Computed values

r2SCAN+rVV10 predicts that monoclinic ordered Ba0.5Sr1.5Pd (C2/m) has a mean Bader atomic volume of barium of 37.1 Å3, a mean Bader atomic volume of strontium of 37.9 Å3 and a mean Bader atomic volume of palladium of 37.6 Å3.
r²SCAN gives cubic YIn7 (Fm-3m) a mean Bader atomic volume of yttrium of 18.0 Å3 and a mean Bader atomic volume of indium of 26.8 Å3.
r²SCAN gives monoclinic ordered AuIn0.5Ga0.5 (P21/m) a mean Bader atomic volume of gold of 22.8 Å3, a mean Bader atomic volume of indium of 18.6 Å3 and a mean Bader atomic volume of gallium of 14.2 Å3.
r²SCAN gives triclinic Nb7O13 (P-1) a mean Bader atomic volume of niobium of 10.6 Å3 and a mean Bader atomic volume of oxygen of 12.5 Å3.